Simulation summary

Task: estimate the DFT-r2SCAN result for Ba3Sn4Bi (I4/mcm).
Answer: Bi 6s-band center vs. E_F (occupied states) -9.66 eV, electron occupation of the 6p subshell per bismuth atom 4.6 and Bi 6p-band center vs. E_F (occupied states) -0.99 eV

Q: What does r²SCAN+rVV10 give for orthorhombic SnHgSe (#67)?
A: The Se 4p-band center vs. E_F (occupied states) is -3.49 eV.

Q: What does r²SCAN+rVV10 give for rhombohedral SnY2As (#166)?
A: The As 4s-band center vs. E_F (occupied states) is -10.84 eV, the electron occupation of the 4p subshell per arsenic atom is 3.9 and the As 4p-band center vs. E_F (occupied states) is -2.78 eV.

Task: estimate the r²SCAN+rVV10 result for trigonal La3PTe2 (#164).
Answer: Te 5s-band center vs. E_F (occupied states) -12.13 eV, electron occupation of the 5p subshell per tellurium atom 4.4 and Te 5p-band center vs. E_F (occupied states) -3.88 eV

Task: estimate the r²SCAN+rVV10 result for monoclinic GaCa2SbP (#11).
Answer: Sb 5p-band center vs. E_F (occupied states) -2.65 eV, electron occupation of the 3p subshell per phosphorus atom 4.6 and P 3p-band center vs. E_F (occupied states) -2.61 eV

Q: What does r²SCAN+rVV10 give for trigonal YGdPBr2 (#156)?
A: The P 3p-band center vs. E_F (occupied states) is -3.30 eV, the electron occupation of the 4p subshell per bromine atom is 5.3 and the Br 4p-band center vs. E_F (occupied states) is -4.97 eV.

Q: What does DFT-r2SCAN give for monoclinic Ti2Hf4C3Sb3 (#15)?
A: The Sb 5s-band center vs. E_F (occupied states) is -10.08 eV, the electron occupation of the 5p subshell per antimony atom is 3.5 and the Sb 5p-band center vs. E_F (occupied states) is -3.72 eV.

Task: estimate the r²SCAN+rVV10 result for rhombohedral ordered SnTe0.5Se0.5 (#160).
Answer: Te 5p-band center vs. E_F (occupied states) -3.13 eV, electron occupation of the 4p subshell per selenium atom 4.4 and Se 4p-band center vs. E_F (occupied states) -3.80 eV

Q: What does r²SCAN+rVV10 give for hexagonal LaTe (#194)?
A: The Te 5p-band center vs. E_F (occupied states) is -3.85 eV.

Task: estimate the r²SCAN+rVV10 result for tetragonal SnLiRbSb2 (#119).
Answer: Sb 5s-band center vs. E_F (occupied states) -8.77 eV, electron occupation of the 5p subshell per antimony atom 3.9 and Sb 5p-band center vs. E_F (occupied states) -1.95 eV

Q: What does r²SCAN+rVV10 give for NaCl-type GdTe?
A: The Te 5p-band center vs. E_F (occupied states) is -4.43 eV.

Task: estimate the r²SCAN+rVV10 result for monoclinic Bi3La6SbSe2 (#12).
Answer: Bi 6p-band center vs. E_F (occupied states) -2.23 eV, electron occupation of the 5s subshell per antimony atom 1.5, Sb 5s-band center vs. E_F (occupied states) -9.28 eV, electron occupation of the 5p subshell per antimony atom 3.7, Sb 5p-band center vs. E_F (occupied states) -2.51 eV and electron occupation of the 4p subshell per selenium atom 4.6

Task: estimate the DFT-r2SCAN result for Tl3AgMn2Se6 (C2/m).
Answer: Mn 3d-band center vs. E_F (occupied states) -3.37 eV, electron occupation of the 4p subshell per selenium atom 4.6 and Se 4p-band center vs. E_F (occupied states) -2.81 eV

Q: What does DFT-r2SCAN give for monoclinic BiY6P3S2 (#12)?
A: The P 3p-band center vs. E_F (occupied states) is -3.31 eV, the electron occupation of the 3p subshell per sulfur atom is 4.8 and the S 3p-band center vs. E_F (occupied states) is -4.87 eV.

Task: estimate the r²SCAN+rVV10 result for La6GeSe5 (C2/m).
Answer: Ge 4p-band center vs. E_F (occupied states) -1.68 eV, electron occupation of the 4p subshell per selenium atom 4.5 and Se 4p-band center vs. E_F (occupied states) -4.32 eV

Q: What does r²SCAN+rVV10 give for monoclinic AcY2LaSe4 (#10)?
A: The Ac 5f-band center vs. E_F (occupied states) is -3.67 eV, the electron occupation of the 4p subshell per selenium atom is 4.5 and the Se 4p-band center vs. E_F (occupied states) is -4.87 eV.

Task: estimate the r²SCAN+rVV10 result for CsLuCuSe3 (P21/m).
Answer: Cu 3d-band center vs. E_F (occupied states) -2.43 eV, electron occupation of the 4p subshell per selenium atom 4.8 and Se 4p-band center vs. E_F (occupied states) -2.09 eV

Q: What does r²SCAN+rVV10 give for monoclinic LaBaI4 (#15)?
A: The I 5p-band center vs. E_F (occupied states) is -5.05 eV.

Q: What does DFT-r2SCAN give for orthorhombic Np2PtRbS4 (#63)?
A: The Np 5f-band center vs. E_F (occupied states) is -0.88 eV, the electron occupation of the 3p subshell per sulfur atom is 4.6 and the S 3p-band center vs. E_F (occupied states) is -3.72 eV.

Task: estimate the DFT-r2SCAN result for hexagonal Ni16Zr3Tm5As12 (#189).
Answer: As 4s-band center vs. E_F (occupied states) -12.51 eV, electron occupation of the 4p subshell per arsenic atom 3.9 and As 4p-band center vs. E_F (occupied states) -4.79 eV